{"formula": "Ag3ZnAl6", "sg": "P-3m1", "xc": "r2SCAN", "width of the hyperbolic region [eV]": 0.00, "average interband dielectric loss factor ε″ over the 800–2500 nm band": 94}
{"formula": "Zr-Pt-Ga compound Zr2PtGa8", "sg": "P4/mmm", "xc": "r2SCAN", "width of the hyperbolic region [eV]": 0.00, "average interband dielectric loss factor ε″ over the 800–2500 nm band": 49}
{"formula": "cerium iron boride CeFe3B2", "sg": "Cmmm", "xc": "r2SCAN", "width of the hyperbolic region [eV]": 0.00, "average interband dielectric loss factor ε″ over the 800–2500 nm band": 39}
{"formula": "NbInSeS", "sg": "P3m1", "xc": "r2SCAN", "width of the hyperbolic region [eV]": 0.24, "average interband dielectric loss factor ε″ over the 800–2500 nm band": 27}